First-principles data

Task: estimate the DFT (r2SCAN) result for Al₄Zn₄Mg₄Ag₃LiO₁₆ (space group C2/m, #12).
Answer: total spin moment 0.00 μB per formula unit

Q: What does DFT-PBE give for antifluorite dipotassium hexachlororhenate (remark: not the ground state)?
A: The net moment is 3.00 μB per formula unit.

Q: What does DFT (r2SCAN) give for PbTl₂CuLi₅ (space group Cmmm, #65)?
A: The magnetic moment per formula unit is 0.00 μB.

Q: What does optB88-vdW give for CoMnVS4 (space group Cm) (remark: another spin order may be lower)?
A: The net magnetic moment per formula unit is 1.05 μB.

Task: estimate the r2SCAN+rVV10 result for Ag16In15RuTe24Se8 (space group P1) (remark: the magnetic order is undecided).
Answer: total spin moment 1.00 μB per formula unit

Q: What does MS-B86bl give for MoCuF₆ (space group R3̄, #148) (remark: another spin order may be lower)?
A: The net magnetic moment per formula unit is 1.00 μB.

Task: estimate the r2SCAN+U result for MoSnBiO₆ (space group P4₂nm, #102).
Answer: total spin moment per formula unit 1.00 μB

Q: What does DFT-PBE give for RbLi3Pt6 (space group P-62m)?
A: The magnetic moment is 0.00 μB per formula unit.

Q: What does r2SCAN+rVV10 give for UBaK₂Te₄ (space group P2/m, #10)?
A: The total magnetic moment is 0.00 μB per formula unit.

Task: estimate the r2SCAN+rVV10 result for Zn2GeTe4 (space group I-42m).
Answer: magnetic moment 0.00 μB/formula unit

Task: estimate the revTPSS result for cubic perovskite VSrO₃ (remark: doubtful: the k-mesh, or the interpolation on it, may be too coarse).
Answer: total spin moment 0.37 μB per formula unit

Task: estimate the DFT-PBEsol result for Ni₃PdCo₃Fe (space group P4̄m2, #115) (remark: another spin order may be lower).
Answer: net magnetic moment 9.85 μB per formula unit